First-principles data

1. ScTaRu2 (P4/mmm, #123): r²SCAN modulus of rigidity 108 GPa, Young's modulus 275 GPa, Poisson's ratio (μ) 0.27, density 11.1 g/cm3, bulk modulus 202 GPa, universal anisotropy index A^U 0.27
2. Cu2ZrSe3 (C2/m, #12): r²SCAN modulus of rigidity 24.1 GPa, Young's modulus 62.7 GPa, Poisson's ratio (μ) 0.30, density 5.93 g/cm3, bulk modulus 48.7 GPa, universal anisotropy index A^U 0.61
3. Ca2GdO3 (P-3m1): r²SCAN modulus of rigidity 83.0 GPa, Young's modulus 205 GPa, Poisson's ratio (μ) 0.23, density 5.65 g/cm3, bulk modulus 129 GPa, universal anisotropy index A^U 0.15
4. Ti3MoPt (Cmcm, #63): r²SCAN modulus of rigidity 85.8 GPa, Young's modulus 222 GPa, Poisson's ratio (μ) 0.29, density 9.26 g/cm3, bulk modulus 180 GPa, universal anisotropy index A^U 0.20
5. cadmium cyanamide (R-3m, #166): r2SCAN+rVV10 modulus of rigidity 21 GPa, Young's modulus 59 GPa
6. Sc2Zr (C2/m, #12): r²SCAN modulus of rigidity 39.3 GPa, Young's modulus 98.6 GPa, Poisson's ratio (μ) 0.25, density 4.13 g/cm3, bulk modulus 66.9 GPa, universal anisotropy index A^U 0.02
7. ZrTiNi2Cu2Al2 (P-4m2, #115): r²SCAN modulus of rigidity 64.2 GPa, Young's modulus 170 GPa, Poisson's ratio (μ) 0.32, density 6.63 g/cm3, bulk modulus 158 GPa, universal anisotropy index A^U 0.71
8. AgB2S4O16 (P-1, #2): r²SCAN modulus of rigidity 12.6 GPa, Young's modulus 32.4 GPa, Poisson's ratio (μ) 0.28, density 2.86 g/cm3, bulk modulus 20.1 GPa, universal anisotropy index A^U 7.4
9. La2Pd4Ge3Sb (P-4m2, #115): r²SCAN modulus of rigidity 28.8 GPa, Young's modulus 79.4 GPa, Poisson's ratio (μ) 0.38, density 8.50 g/cm3, bulk modulus 109 GPa, universal anisotropy index A^U 0.26
10. RbAu4Sb12 (Im-3): r2SCAN+rVV10 modulus of rigidity 22 GPa, Young's modulus 59 GPa
11. Y3Zn (P4/mmm, #123): r²SCAN modulus of rigidity 27.0 GPa, Young's modulus 67.6 GPa, Poisson's ratio (μ) 0.25, density 4.88 g/cm3, bulk modulus 44.9 GPa, universal anisotropy index A^U 0.16
12. BaAg2AuIn (Imm2, #44): r²SCAN modulus of rigidity 14.9 GPa, Young's modulus 41.2 GPa, Poisson's ratio (μ) 0.38, density 8.68 g/cm3, bulk modulus 55.9 GPa, universal anisotropy index A^U 0.57
13. Cu6MnWSe8 (P-4m2, #115): r²SCAN modulus of rigidity 20.9 GPa, Young's modulus 52.9 GPa, Poisson's ratio (μ) 0.26, density 5.96 g/cm3, bulk modulus 37.2 GPa, universal anisotropy index A^U 0.04
14. Rh2PdIn4 (I4/mmm, #139): r²SCAN modulus of rigidity 46.0 GPa, Young's modulus 124 GPa, Poisson's ratio (μ) 0.34, density 9.76 g/cm3, bulk modulus 132 GPa, universal anisotropy index A^U 1.2
15. NaBaP (P-62m, #189): r2SCAN+rVV10 modulus of rigidity 25 GPa, Young's modulus 61 GPa
16. perovskite NdRhO3: r²SCAN modulus of rigidity 70.5 GPa, Young's modulus 189 GPa, Poisson's ratio (μ) 0.34, density 8.05 g/cm3, bulk modulus 199 GPa, universal anisotropy index A^U 1.0